r2SCAN meta-GGA run on YGeS₃ in P2₁/c finished: n-type DOS effective mass = 2.8 mₑ, effective DOS Nc (T = 300 K) = 1.2e+20 cm⁻³, energy difference between the first and second conduction bands = 0.16 eV, hole effective mass mp* = 1.0 mₑ, hole DOS mass mdh = 1.5 mₑ, effective density of states at the valence band edge at 300 K = 4.6e+19 cm⁻³
r²SCAN+U+rVV10 run on MnCd₂CsBr₈ in P1̄ finished: n-type DOS effective mass = 4.6 mₑ, effective DOS Nc (T = 300 K) = 2.5e+20 cm⁻³, CB1–CB2 separation within the CBM spin channel = 2.84 eV, hole effective mass mp* = 2.6 mₑ, hole DOS mass mdh = 4.0 mₑ, effective density of states at the valence band edge at 300 K = 2e+20 cm⁻³
r2SCAN meta-GGA run on TlEr2Cu3S5 in Cmcm finished: n-type DOS effective mass = 1.4 mₑ, effective DOS Nc (T = 300 K) = 4e+19 cm⁻³, energy difference between the first and second conduction bands = 0.00 eV, hole effective mass mp* = 1.7 mₑ, hole DOS mass mdh = 2.5 mₑ, effective density of states at the valence band edge at 300 K = 9.9e+19 cm⁻³
r2SCAN meta-GGA run on ScKHBP₂O₉ in P1̄ finished: n-type DOS effective mass = 18 mₑ, effective DOS Nc (T = 300 K) = 1.9e+21 cm⁻³, energy difference between the first and second conduction bands = 0.01 eV, hole effective mass mp* = 8.2 mₑ, hole DOS mass mdh = 6.4 mₑ, effective density of states at the valence band edge at 300 K = 4.1e+20 cm⁻³
r2SCAN meta-GGA run on Au₂CsF₇ in C2/c finished: n-type DOS effective mass = 11 mₑ, effective DOS Nc (T = 300 K) = 9.5e+20 cm⁻³, energy difference between the first and second conduction bands = 0.00 eV, hole effective mass mp* = 6.5 mₑ, hole DOS mass mdh = 6.1 mₑ, effective density of states at the valence band edge at 300 K = 3.8e+20 cm⁻³
r2SCAN meta-GGA run on TaYBa₂O₆ in C2/m finished: n-type DOS effective mass = 1.8 mₑ, effective DOS Nc (T = 300 K) = 6.2e+19 cm⁻³, energy difference between the first and second conduction bands = 0.00 eV, hole effective mass mp* = 2.6 mₑ, hole DOS mass mdh = 11 mₑ, effective density of states at the valence band edge at 300 K = 8.6e+20 cm⁻³
r²SCAN+U run on FeMnLa₂O₆ in C2/m finished: n-type DOS effective mass = 3.9 mₑ, effective DOS Nc (T = 300 K) = 1.9e+20 cm⁻³, CB1–CB2 separation within the CBM spin channel = 0.29 eV, hole effective mass mp* = 1.1 mₑ, hole DOS mass mdh = 1.4 mₑ, effective density of states at the valence band edge at 300 K = 4.2e+19 cm⁻³
r2SCAN meta-GGA run on HfZr2N4 in Cmcm finished: n-type DOS effective mass = 0.64 mₑ, effective DOS Nc (T = 300 K) = 1.3e+19 cm⁻³, energy difference between the first and second conduction bands = 0.57 eV, hole effective mass mp* = 0.85 mₑ, hole DOS mass mdh = 1.1 mₑ, effective density of states at the valence band edge at 300 K = 2.8e+19 cm⁻³
r²SCAN+U run on Al₅Fe₃O₁₂ in C2/m finished: n-type DOS effective mass = 14 mₑ, effective DOS Nc (T = 300 K) = 1.3e+21 cm⁻³, CB1–CB2 separation within the CBM spin channel = 0.00 eV, hole effective mass mp* = 21 mₑ, hole DOS mass mdh = 13 mₑ, effective density of states at the valence band edge at 300 K = 1.2e+21 cm⁻³
r2SCAN meta-GGA run on RuPdO₄ in P2₁/c finished: n-type DOS effective mass = 2.8 mₑ, effective DOS Nc (T = 300 K) = 1.2e+20 cm⁻³, CB1–CB2 separation within the CBM spin channel = 0.05 eV, hole effective mass mp* = 3.2 mₑ, hole DOS mass mdh = 5.9 mₑ, effective density of states at the valence band edge at 300 K = 3.6e+20 cm⁻³
r²SCAN+rVV10 run on BaSb₂Se₄ in P2₁/c finished: n-type DOS effective mass = 1.3 mₑ, effective DOS Nc (T = 300 K) = 3.6e+19 cm⁻³, energy difference between the first and second conduction bands = 0.00 eV, hole effective mass mp* = 1.3 mₑ, hole DOS mass mdh = 2.4 mₑ, effective density of states at the valence band edge at 300 K = 9.3e+19 cm⁻³
r²SCAN+rVV10 run on C₁₀H₁₀Br₂Cl₆N₂Sn in P2₁/c finished: n-type DOS effective mass = 2.3 mₑ, effective DOS Nc (T = 300 K) = 8.5e+19 cm⁻³, energy difference between the first and second conduction bands = 0.00 eV, hole effective mass mp* = 12 mₑ, hole DOS mass mdh = 10 mₑ, effective density of states at the valence band edge at 300 K = 8.5e+20 cm⁻³
r²SCAN+rVV10 run on Cs2SnOS2 in C2/m finished: n-type DOS effective mass = 0.47 mₑ, effective DOS Nc (T = 300 K) = 8e+18 cm⁻³, energy difference between the first and second conduction bands = 1.25 eV, hole effective mass mp* = 2.5 mₑ, hole DOS mass mdh = 4.8 mₑ, effective density of states at the valence band edge at 300 K = 2.7e+20 cm⁻³
r2SCAN meta-GGA run on AuPtTeO₆ in C2/c finished: n-type DOS effective mass = 3.1 mₑ, effective DOS Nc (T = 300 K) = 1.4e+20 cm⁻³, CB1–CB2 separation within the CBM spin channel = 0.01 eV, hole effective mass mp* = 2.7 mₑ, hole DOS mass mdh = 6.1 mₑ, effective density of states at the valence band edge at 300 K = 3.7e+20 cm⁻³
r2SCAN meta-GGA run on K4HfO4 in P-1 finished: n-type DOS effective mass = 0.53 mₑ, effective DOS Nc (T = 300 K) = 9.7e+18 cm⁻³, energy difference between the first and second conduction bands = 1.26 eV, hole effective mass mp* = 14 mₑ, hole DOS mass mdh = 10 mₑ, effective density of states at the valence band edge at 300 K = 7.9e+20 cm⁻³
r²SCAN+rVV10 run on DyCeK₂Se₄ in P2/m finished: n-type DOS effective mass = 1.1 mₑ, effective DOS Nc (T = 300 K) = 2.8e+19 cm⁻³, CB1–CB2 separation within the CBM spin channel = 0.00 eV, energy separation to the opposite-spin conduction band minimum = 0.08 eV, hole DOS mass mdh = 16 mₑ, effective density of states at the valence band edge at 300 K = 1.5e+21 cm⁻³
r²SCAN+rVV10 run on LuRbPo₂ in R3̄m finished: n-type DOS effective mass = 1.4 mₑ, effective DOS Nc (T = 300 K) = 4e+19 cm⁻³, energy difference between the first and second conduction bands = 1.31 eV, hole effective mass mp* = 0.43 mₑ, hole DOS mass mdh = 0.88 mₑ, effective density of states at the valence band edge at 300 K = 2.1e+19 cm⁻³